Ni2EuPH in Cmcm / r2SCAN / net magnetic moment μ 0.00 Bohr magnetons per atom
MgCsSbS3 in P21/m / r2SCAN+rVV10 / me* 0.56 m0
Zr6RuBi2 in P-62m / r2SCAN / modulus of the bismuth nuclear quadrupole coupling e²Qq/h 13.0 MHz / maximum bismuth nuclear quadrupole resonance (NQR) frequency 2.17 MHz
SnZnCu2SeS3 in P1 / r2SCAN+SOC (remark: The undoped crystal's own electrons and holes change the coefficient by 10 μV/K or more up to 10¹⁹ per cm³ at 600 K and up to 10¹⁹ at 900 K, and the second set's often at heavier doping and lower temperature too. Those values, of which some even have their sign reversed, hang on the gap, and on giving electrons and holes the same relaxation time. r2SCAN usually makes a gap too narrow. HSE06 gives these bands a gap of 1.16 eV) / relaxation-time-normalized electrical conductivity of the undoped crystal at 300 K 0.00095 ×10¹⁸ per Ω m s / relaxation-time-normalized electrical conductivity of the undoped crystal at 600 K 0.11 ×10¹⁸ per Ω m s / relaxation-time-normalized electrical conductivity of the undoped crystal at 900 K 0.65 ×10¹⁸ per Ω m s
rubidium praseodymium zirconium sulfide Rb3Pr3ZrS8 in R-3m / HSE06 (remark: 4f levels left out) / calculated band gap 2.71 eV
TlSr2Nb3O10 in P4/mmm / r2SCAN / average Bader charge of Tl 0.85 e / average Bader charge of Sr 1.64 e / average Bader charge of Nb 2.84 e / average Bader charge of O -1.27 e
NiRuAl3 in Cmmm, 1 + 1 superlattice / r2SCAN / calculated band gap 0.00 eV
P43212 SiO2(101) on Fm-3m NaI(110) / r2SCAN+rVV10 with HSE06 band edges / valence band offset (SiO2 relative to NaI) -2.02 eV / conduction band offset (SiO2 relative to NaI) 1.10 eV
potassium thioarsenite in P213 / HSE06 / net magnetic moment μ 0.00 Bohr magnetons per atom
β-copper(II) orthovanadate, neutral vacancy on the O sublattice (v_O), in the oxygen-rich limit, 4e position at fractional coordinates 0.02, 0.74, 0.55 / r2SCAN / Δμ_tot 2.2 μ_B
CoPb2 in I4/mcm, on the lattice of CoSn2 / HSE06 / calculated band gap 0.00 eV
Na-Ca-Ag compound Na3CaAg8 in R3m / r2SCAN / ΔEf -0.13 eV atom⁻¹
wolframite-type gallium orthotantalate in P2/c, substitutional F on the O site (FO), 4g site at (0.23, 0.11, 0.92), under growth conditions most favorable to the defect / r2SCAN with HSE06 band edges / charge-state +1 formation energy (EF at the VB maximum) -3.15 eV / charge-state 0 formation energy (EF at the VB maximum) 1.17 eV / charge-state -1 formation energy (EF at the VB maximum) 6.12 eV
tetragonal dimolybdenum boride, (001) slab, outermost layer a half-occupied layer of B, subsurface 2 Mo / r2SCAN / direction-averaged surface stress (tensile positive) 2.2 N/m
Nd-Th compound Nd3Th in Pm-3m / r2SCAN / logarithmic average phonon frequency ω_log in r2SCAN 7.4 meV / r2SCAN London penetration depth λL in the clean limit 64 nm / clean-limit coherence length (r2SCAN) 35 nm / spread of SC gap Δ(k) over the FS, r2SCAN 25 % / λ⟨ω²⟩ (r2SCAN) 81 meV²
V-Cr-Mn compound V8Cr2Mn in C2/m / r2SCAN / local magnetic moment on Cr -0.86 μ_B / local magnetic moment on Mn -1.23 μ_B
ruthenium antimonide RuSb4 in C2/c / r2SCAN+rVV10 / volume-normalised absorption cross-section of a small spherical particle in water over 400–700 nm 7.3 μm²/μm³ / volume-normalised absorption cross-section of a small spherical particle in water over 700–1350 nm 2.1 μm²/μm³
strontium chromium selenide SrCr5Se8 in Cm / r2SCAN / Sr 4d projected DOS at the Fermi level (states/eV per Sr atom) 0.080 / Cr 3d projected DOS at the Fermi level (states/eV per Cr atom) 0.47 / Se 4p projected DOS at the Fermi level (states/eV per Se atom) 0.16
Na-Ca-Pt compound NaCaPt4 in F-43m / r2SCAN / density 12.90 g/cm^3 / energy above the convex hull of competing phases -25 meV atom⁻¹ / crystal binding energy relative to isolated atoms 5.10 eV atom⁻¹ / density of states at the Fermi level 0.31 per eV per atom
La4PNTe2 in P2/m / r2SCAN+rVV10 / Fermi-level density of states g(EF) in the presence of SOC 0.42 per eV per atom
Pd-Au-Zn compound PdAuZn in Cm, -0.75% (001) biaxial strain / r2SCAN / longest center-to-vertex distance in the Zn coordination polyhedron 2.992 Å / strain component in the direction normal to (001) 0.880 %
indium aluminum arsenide In2AlAs3 in I-4m2 / r2SCAN+rVV10 / Vzz at the In nucleus -1.91 ×10²¹ V/m² / (Vxx − Vyy)/Vzz at the In site 0.17 / modulus of the indium nuclear quadrupole coupling e²Qq/h 35.6 MHz / maximum indium nuclear quadrupole resonance (NQR) frequency 5.93 MHz / Vzz at the Al nucleus 0.88 ×10²¹ V/m² / (Vxx − Vyy)/Vzz at the Al site 0.00
YAl2Ge2 in P-3m1 / r2SCAN / R(450 nm) 46 % / R(550 nm) 44 % / R(633 nm) 43 % / R(650 nm) 43 %
InSiTe3(0001) [P-31m] with a Bi2Se3(0001) [R-3m] overlayer / r2SCAN+rVV10 / work of separation 0.28 J/m2 / shortest interfacial contact distance 3.83 Å